Computed values

Formula, Symmetry, System, Theory, Remark, Result
α-aluminium oxide, R3̄c, hydrogen-oxygen pair (Hᵢ–Oᵢ), HSE06, the host may rearrange around H_i–O_i(-3), metastable (2-/3-) defect level above the top of the valence band 5.17 eV; metastable (2-/3-) defect level below the bottom of the conduction band 2.93 eV
monoclinic zirconium oxide, P2₁/c, carbon-fluorine pair (C_O–F_O), HSE06, -, metastable (6+/5+) defect level above the top of the valence band 1.50 eV; metastable (6+/5+) defect level below the bottom of the conduction band 3.71 eV; metastable (5+/4+) defect level above the top of the valence band 2.91 eV; metastable (5+/4+) defect level below the bottom of the conduction band 2.30 eV; metastable (4+/3+) defect level above the top of the valence band 2.90 eV; metastable (4+/3+) defect level below the bottom of the conduction band 2.31 eV
β-gallia, -, carbon-chlorine pair (C_O–Cl_O), r2SCAN, -, metastable (4+/3+) defect level above the top of the valence band 1.05 eV; metastable (3+/2+) defect level above the top of the valence band 1.29 eV; metastable (2+/1+) defect level above the top of the valence band 0.84 eV; metastable (1+/0) defect level above the top of the valence band 2.66 eV; metastable (0/1-) defect level above the top of the valence band 1.99 eV
InP (indium(III) phosphide), -, beryllium-cadmium pair (Be_In–Cd_In), HSE06, -, metastable (1-/2-) defect level above the top of the valence band 0.29 eV; metastable (1-/2-) defect level below the bottom of the conduction band 1.06 eV